Computed values

| Crystal | Space group | Case | Theory | Remark | Result |
|---|---|---|---|---|---|
| GaAs (gallium arsenide) | - | complex of a S-for-As substitution and a Sn-for-Ga substitution | r2SCAN meta-GGA | - | metastable transition level above valence band (+2/+1) 0.64 eV; metastable transition level above valence band (+1/0) 0.66 eV |
| beta-Ga₂O₃ | C2/m | complex of a C-for-O substitution and an In-for-Ga substitution | HSE06 hybrid DFT | - | metastable transition level above valence band (+1/0) 2.21 eV; metastable transition level below conduction band (+1/0) 1.98 eV |
| baddeleyite (ZrO₂) | - | Cl-for-O substitution | PBE0 | - | metastable transition level above valence band (+2/+1) 0.75 eV |
| C-type Y₂O₃ | - | complex of a Si-for-Y substitution and a vacant Y site | r2SCAN meta-GGA | the host may rearrange around Si_Y–v_Y(0) | metastable transition level above valence band (0/-1) 1.05 eV |
| c-BN | - | complex of a C-for-B substitution and H at an interstitial site | HSE06 hybrid DFT | - | metastable transition level above valence band (-1/-2) 4.71 eV; metastable transition level below conduction band (-1/-2) 1.08 eV |
| monoclinic HfO₂ | P2₁/c | complex of a Mg-for-Hf substitution and F at an interstitial site | HSE06 hybrid DFT | Mg_Hf–F_i can rearrange into a lower defect | metastable transition level above valence band (-2/-3) 2.00 eV; metastable transition level below conduction band (-2/-3) 3.69 eV |
| α-quartz SiO₂ | P3₂21 | complex of a Hf-for-Si substitution and a vacant Si site | PBE0 | the host may rearrange around Hf_Si–v_Si(-1); Hf_Si–v_Si can rearrange into a lower defect | metastable transition level above valence band (-1/-2) 6.35 eV |
| InGaZnO₄ (indium gallium zinc oxide) | P2/m | complex of a Mg-for-Zn substitution and a vacant Zn site, ordered mixed crystal | HSE06 hybrid DFT | the host may rearrange around Mg_Zn–v_Zn(+1); a lower state of Mg_Zn–v_Zn(+1) may be missing; the host may rearrange around Mg_Zn–v_Zn(0) | metastable transition level above valence band (+1/0) 1.27 eV; metastable transition level below conduction band (+1/0) 1.72 eV |
| GaN (gallium nitride) | - | complex of a F-for-N substitution and an O-for-N substitution | r2SCAN meta-GGA | - | metastable transition level above valence band (+3/+2) 1.60 eV; metastable transition level above valence band (+2/+1) 1.30 eV |
| ZnO (zinc oxide) | - | complex of an Ag-for-Zn substitution and a vacant O site | r2SCAN meta-GGA | - | metastable transition level above valence band (+1/0) 0.63 eV; metastable transition level above valence band (0/-1) 0.73 eV |
| beta-Si3N4 | P63/m | C on Si's site next to interstitial O | r2SCAN meta-GGA | some electrons of C_Si–O_i(-6) may be the host's own; C_Si–O_i(-6) may not be converged; C_Si–O_i can rearrange into a lower defect | metastable transition level above valence band (-5/-6) 5.05 eV |